formula & space group & method & energy of formation [eV/atom] \\
\hline
Ho3ScAs4 & Pm-3m & DFT (r2SCAN) & -1.7 \\
Ga₂CaSiO₆ & P1̄ & DFT (r2SCAN) & -2.7 \\